Calculated properties

NaCu₄Sb₂ [R3̄m, rhombohedral] was studied in PBE, where its unit cell volume (hexagonal axes) equals 409.1 Å³ and its number of atoms in the cell equals 21.
Within rVV10, α-V₂O₅ is found to have a unit cell volume of 180.6 Å³, a number of atoms in the cell of 14 and a volume per atom of 12.90 Å³.
Within r2SCAN, AlSiCN [P3m1, trigonal] is found to have a unit cell volume of 41.56 Å³, a number of formula units Z of 1 and a volume per atom of 10.39 Å³.
Within MACE-MPA-0 (machine-learned potential), AgZnAsS₄ [I4̄, tetragonal] is found to have a unit cell volume of 314.8 Å³ and a number of atoms in the cell of 14.
K₅IO₆ [Cm, monoclinic] was studied in r2SCAN, where its unit cell volume equals 410.6 Å³, its number of atoms in the cell equals 24 and its volume per atom equals 17.11 Å³.
Within MACE-MPA-0 (machine-learned potential), CeCuOS [P4/nmm, tetragonal] is found to have a unit cell volume (8 atoms) of 131.1 Å³.
Within r2SCAN, CsAg₅F₈ [C2/m, monoclinic] is found to have a unit cell volume of 460.3 Å³ and a number of atoms in the cell of 28.
Within rev-vdW-DF2, C₂HgN₂S₂ [C2/m, monoclinic] is found to have a unit cell volume (14 atoms) of 273.3 Å³.
ScZr₅Al₂ [P4/mmm, tetragonal] was studied in r2SCAN, where its unit cell volume equals 167.8 Å³, its number of atoms in the cell equals 8 and its volume per atom equals 20.98 Å³.
Within PET-OMAD-S (machine-learned potential), PdS [P4₂/mmc, tetragonal] is found to have a unit cell volume (Z = 2) of 73.40 Å³.
Within LDA, NbSiC₂ [P6₃mc, hexagonal] is found to have a unit cell volume (8 atoms) of 96.21 Å³.
Within PBE, Dy4CoCd [F-43m] is found to have a unit cell volume (Z = 16) of 2414 Å³.